Simulation summary

According to PBEsol+DMFT, VPt3 [Pm-3m] (-1.5% uniaxial strain along [001]) has a Sommerfeld constant of 42.80 mJ/(mol K²).

According to r²SCAN, Ta2Mn3Ni [R-3m] has an energy above the ground-state hull of 63 meV/atom, an energy of cohesion of 5.16 eV per atom, a N(E_F) of 0.88 per eV per atom, a γ_band of 12.42 mJ/(mol K²), a density of 11.61 g cm⁻³ and a formation energy with SOC of -0.126 eV per atom.

At the r²SCAN level, SrAuInGa2 [Imm2] shows an energy above the ground-state hull of 15 meV/atom, an energy of cohesion of 3.23 eV per atom, a N(E_F) of 0.32 per eV per atom, a γ_band of 3.80 mJ/(mol K²), a density of 7.86 g cm⁻³ and a formation energy with SOC of -0.577 eV per atom.

According to r²SCAN, MoMn8Ru3 [P3m1] has an energy above the ground-state hull of 217 meV/atom, an energy of cohesion of 4.11 eV per atom, a N(E_F) of 0.81 per eV per atom, a γ_band of 22.9 mJ/(mol K²) and a density of 9.00 g cm⁻³.

At the r²SCAN level, V6W5Mo [Immm] shows an energy above the ground-state hull of 5 meV/atom, an energy of cohesion of 6.21 eV per atom, a N(E_F) of 0.80 per eV per atom, a γ_band of 22.7 mJ/(mol K²), a density of 12.7 g cm⁻³ and a formation energy with SOC of -0.079 eV per atom.

At the r²SCAN level, BaMg12Au6 [R-3m] shows an energy above the ground-state hull of 33 meV/atom, an energy of cohesion of 2.75 eV per atom, a N(E_F) of 0.38 per eV per atom, a γ_band of 17.1 mJ/(mol K²), a density of 6.28 g cm⁻³ and a formation energy with SOC of -0.501 eV per atom.

According to r²SCAN, Au7Al3 [P63mc] has an energy above the ground-state hull of 21 meV/atom, an energy of cohesion of 3.75 eV per atom, a N(E_F) of 0.30 per eV per atom, a γ_band of 7.2 mJ/(mol K²), a density of 13.73 g cm⁻³ and a formation energy with SOC of -0.290 eV per atom.

According to r²SCAN, non-crystalline Pd2CuNiP (remark: a learned potential made the glass) has a vibrational entropy at 300 K of 4.11 k_B per atom and a zero-point energy (ZPE) of 33.0 meV/atom.

At the r²SCAN level, FeRu3 [Pmmn] shows an energy above the ground-state hull of 85 meV/atom, an energy of cohesion of 5.80 eV per atom, a N(E_F) of 0.80 per eV per atom, a γ_band of 7.52 mJ/(mol K²) and a density of 11.37 g cm⁻³.

At the r²SCAN level, Cr3Co3B4 [Amm2] shows an energy above the ground-state hull of 60 meV/atom, an energy of cohesion of 5.19 eV per atom, a N(E_F) of 0.56 per eV per atom, a γ_band of 13.1 mJ/(mol K²) and a density of 7.17 g cm⁻³.

According to r²SCAN, Cu2MgSiS4 [I-42m] has a constant-volume heat capacity at 50 K of 43.2 J/(mol K), a constant-volume heat capacity at 100 K of 92.8 J/(mol K), a constant-volume heat capacity at 200 K of 150.4 J/(mol K), a constant-volume heat capacity at 298 K of 173.6 J/(mol K), a constant-volume heat capacity at 600 K of 192.0 J/(mol K) and a constant-volume heat capacity at 1000 K of 196.8 J/(mol K).

According to PBEsol+DMFT, VRuRhZn [F-43m] has a Sommerfeld constant of 2.264 mJ/(mol K²).